Within a learned potential, harmonic, on a structure that the potential relaxed and DFT didn't, Y2C (yttrium hypocarbide) (space group R-3m, No. 166) (element: C) is found to have an upper-to-lower edge frequency ratio of the lowest phonon band gap (machine-learning potential, 1 if no gap) of 1.31, a zero-point energy from a machine-learned potential of 43.3 meV/atom, a vibrational entropy at 298 K by a learned potential of 82.5 J/(mol K), a carbon phonon band centre from a machine-learned interatomic potential of 395 cm^-1 and a one-dimensional root-mean-square displacement of carbon at 298 K (MLIP) of 0.087 Å. WMoPt2 (space group Pmmm, No. 47) was studied in r²SCAN, where its lowest q = 0 optical phonon frequency ν_opt (minus sign if imaginary) equals 95.43 cm^-1, its directionally averaged linear coefficient of thermal expansion (CTE) at room temperature equals 8.152 ppm/K, its mode-averaged Grüneisen parameter at room temperature equals 2.827, its molar heat capacity at constant pressure and 300 K equals 99.96 J/(mol K) and its absolute entropy at 298.15 K equals 148.48 J/(mol K). Pd2Ag2Zn (space group I4/mmm) was studied in r²SCAN, where its energy above the convex hull equals 0.0 meV/atom, its E_coh equals 3.40 eV/atom, its density of states at the Fermi energy equals 0.24 per eV per atom, its band value of the electronic specific heat coefficient equals 2.85 mJ/(mol K²) and its D_calc equals 10.63 g/cm^3. delafossite silver nickel oxide (AgNiO2) (space group R-3m, No. 166) was studied in r²SCAN, where its energy above the convex hull equals 0.0 meV/atom, its E_coh equals 4.11 eV/atom, its density of states at the Fermi energy equals 0.41 per eV per atom, its band value of the electronic specific heat coefficient equals 3.84 mJ/(mol K²) and its D_calc equals 7.29 g/cm^3.